tetragonal Al2Rh2Ca (P4/mbm)
functional: r²SCAN
electric field gradient V_zz at Ca: 8.40 ×10²¹ V/m²
Ca-site field-gradient asymmetry parameter: 0.00
Ca quadrupolar coupling constant C_Q (absolute value): 8.29 MHz
highest nuclear quadrupole resonance frequency of calcium: 1.78 MHz
electric field gradient V_zz at Rh: -9.95 ×10²¹ V/m²
Rh-site field-gradient asymmetry parameter: 0.80

SrAuAs2 (Cmcm)
functional: r²SCAN
electric field gradient V_zz at Sr: 2.28 ×10²¹ V/m²
Sr-site field-gradient asymmetry parameter: 0.00
Sr quadrupolar coupling constant C_Q (absolute value): 16.8 MHz
highest nuclear quadrupole resonance frequency of strontium: 2.81 MHz

trigonal Bi2AuPd (P-3m1)
functional: r²SCAN
electric field gradient V_zz at Pd: -4.47 ×10²¹ V/m²
Pd-site field-gradient asymmetry parameter: 0.00
Pd quadrupolar coupling constant C_Q (absolute value): 71.4 MHz
highest nuclear quadrupole resonance frequency of palladium: 21.4 MHz
Bi-site field-gradient asymmetry parameter: 0.00

orthorhombic NpAcO5 (Immm)
functional: r²SCAN
electric field gradient V_zz at Ac: 38.7 ×10²¹ V/m²
Ac-site field-gradient asymmetry parameter: 0.86
electric field gradient V_zz at Np: 55.4 ×10²¹ V/m²
Np-site field-gradient asymmetry parameter: 0.50

orthorhombic C7H5IO (P212121)
functional: r²SCAN+rVV10
electric field gradient V_zz at O: -17.6 ×10²¹ V/m²
O-site field-gradient asymmetry parameter: 0.31
O quadrupolar coupling constant C_Q (absolute value): 10.9 MHz
highest nuclear quadrupole resonance frequency of oxygen: 3.20 MHz
electric field gradient V_zz at I: 111 ×10²¹ V/m²
I-site field-gradient asymmetry parameter: 0.14

orthorhombic Pt3Co2Cr (Cmmm)
functional: r²SCAN
electric field gradient V_zz at Cr: 1.15 ×10²¹ V/m²
Cr-site field-gradient asymmetry parameter: 0.69
Cr quadrupolar coupling constant C_Q (absolute value): 4.16 MHz
highest nuclear quadrupole resonance frequency of chromium: 2.24 MHz

monoclinic Y4PTe2Se (P2/m)
functional: r²SCAN+rVV10
electric field gradient V_zz at P: 0.25 ×10²¹ V/m²
P-site field-gradient asymmetry parameter: 0.13
electric field gradient V_zz at Se: -1.01 ×10²¹ V/m²
Se-site field-gradient asymmetry parameter: 0.77

hexagonal Pd4CaSrGe2 (P-6m2)
functional: r²SCAN
electric field gradient V_zz at Sr: -7.59 ×10²¹ V/m²
Sr-site field-gradient asymmetry parameter: 0.00
Sr quadrupolar coupling constant C_Q (absolute value): 56.0 MHz
highest nuclear quadrupole resonance frequency of strontium: 9.33 MHz
electric field gradient V_zz at Ca: -2.62 ×10²¹ V/m²
Ca-site field-gradient asymmetry parameter: 0.00

monoclinic CdAg2Cl6 (P21/c)
functional: r²SCAN+rVV10
electric field gradient V_zz at Ag: -7.88 ×10²¹ V/m²
Ag-site field-gradient asymmetry parameter: 0.08
electric field gradient V_zz at Cd: 11.1 ×10²¹ V/m²
Cd-site field-gradient asymmetry parameter: 0.25

RbLuO2 (P63/mmc)
functional: r²SCAN
electric field gradient V_zz at Rb: -14.4 ×10²¹ V/m²
Rb-site field-gradient asymmetry parameter: 0.00
Rb quadrupolar coupling constant C_Q (absolute value): 46.6 MHz
highest nuclear quadrupole resonance frequency of rubidium: 23.3 MHz
electric field gradient V_zz at Lu: 19.1 ×10²¹ V/m²
Lu-site field-gradient asymmetry parameter: 0.00

cubic PaCeBa2O6 (Fm-3m)
functional: r²SCAN
electric field gradient V_zz at Ba: 0.00 ×10²¹ V/m²
electric field gradient V_zz at Ce: 0.00 ×10²¹ V/m²
electric field gradient V_zz at Pa: 0.00 ×10²¹ V/m²
electric field gradient V_zz at O: -3.38 ×10²¹ V/m²
O-site field-gradient asymmetry parameter: 0.00
O quadrupolar coupling constant C_Q (absolute value): 2.09 MHz

triclinic Nd2(C2O4)(HPO3)2·4H2O (P-1)
functional: r²SCAN
electric field gradient V_zz at C: 3.84 ×10²¹ V/m²
C-site field-gradient asymmetry parameter: 0.27
electric field gradient V_zz at P: 2.36 ×10²¹ V/m²
P-site field-gradient asymmetry parameter: 0.73

LaMgCrSnO6 (Pc)
functional: r²SCAN+U
electric field gradient V_zz at La: -14.9 ×10²¹ V/m²
La-site field-gradient asymmetry parameter: 0.26
La quadrupolar coupling constant C_Q (absolute value): 74.4 MHz
highest nuclear quadrupole resonance frequency of lanthanum: 15.8 MHz
electric field gradient V_zz at Mg: 0.86 ×10²¹ V/m²
Mg-site field-gradient asymmetry parameter: 0.44

hexagonal Cu9Mn3La2P7 (P-6)
functional: r²SCAN
electric field gradient V_zz at Mn: -1.61 ×10²¹ V/m²
Mn-site field-gradient asymmetry parameter: 0.39
Mn quadrupolar coupling constant C_Q (absolute value): 12.9 MHz
highest nuclear quadrupole resonance frequency of manganese: 3.75 MHz

cubic Fe2Lu2O7 (Fd-3m)
functional: r²SCAN+U
electric field gradient V_zz at Lu: -27.9 ×10²¹ V/m²
Lu-site field-gradient asymmetry parameter: 0.00
Lu quadrupolar coupling constant C_Q (absolute value): 2353 MHz
highest nuclear quadrupole resonance frequency of lutetium: 504 MHz
electric field gradient V_zz at Fe: 3.12 ×10²¹ V/m²
Fe-site field-gradient asymmetry parameter: 0.00

tetragonal PtPdNiCo (I-4m2)
functional: r²SCAN
electric field gradient V_zz at Co: 2.71 ×10²¹ V/m²
Co-site field-gradient asymmetry parameter: 0.00
Co quadrupolar coupling constant C_Q (absolute value): 27.5 MHz
highest nuclear quadrupole resonance frequency of cobalt: 5.90 MHz
electric field gradient V_zz at Ni: 3.30 ×10²¹ V/m²
Ni-site field-gradient asymmetry parameter: 0.00